Calculated properties

Formula	Space group	Method	Remark	Result	experiment
Cu₂CdGeTe₂S₂	C2	HSE06 + SOC	-	intrinsic Seebeck coefficient at 600 K -470 μV K⁻¹; intrinsic Seebeck coefficient at 900 K -313 μV K⁻¹	-
L12 Cu₃Al	Pm3̄m	DFT-r2SCAN	-	λ 0.28; Σλ_ν/λ for the three lowest phonon branches (ν = 1–3) 47 %; SC transition temperature (Tc) 0.00 K; superconducting Tc from anisotropic theory 0.00 K; Sommerfeld constant γ including the electron-phonon factor (1 + λ) 3.4 mJ/(K² mol of formula units); sum of the spin-up and spin-down DOS at the Fermi energy 0.28 per eV per atom	-
VCr₂Ga	Ama2	DFT-r2SCAN	-	ΔHf -0.09 eV atom⁻¹	-
zinc-blende MgSe	-	DFT-HSE06	-	calculated minimum direct energy gap 3.62 eV; calculated band gap including spin-orbit coupling 3.49 eV	band gap 4.05 eV (zinc blende, 300 K)
CaCu₂O₄	I4₁/amd	DFT-r2SCAN	has imaginary modes	lowest phonon frequency ω_min (imaginary shown as negative) -63 1/cm; largest phonon frequency in the Brillouin zone 719 1/cm; highest zone-centre LO frequency 719 1/cm	-
AgInSiS4	I-4	r2SCAN shifted to the HSE06 gap	-	ordinary index no at 589 nm (E ⊥ c) 2.45; index of refraction along c at a wavelength of 589 nm 2.40	-
Cs₂MnU₂Te₆	C2/m	r2SCAN+rVV10	-	manganese 3d density of states at the Fermi energy per eV per manganese atom 0.013; uranium 6d density of states at the Fermi energy per eV per uranium atom 0.060; uranium 5f density of states at the Fermi energy per eV per uranium atom 0.72; tellurium 5s density of states at the Fermi energy per eV per tellurium atom 0.004; tellurium 5p density of states at the Fermi energy per eV per tellurium atom 0.054	-
AuScGeS3	Cmcm	DFT-r2SCAN	-	Au 5d electron count per atom (filled states) 9.5; occupied Au 5d band centre relative to the VBM -4.18 eV; Sc 3d electron count per atom (filled states) 1.6; Ge 4s electron count per atom (filled states) 1.8; occupied Ge 4s band centre relative to the VBM -7.17 eV; Ge 4p electron count per atom (filled states) 1.9	-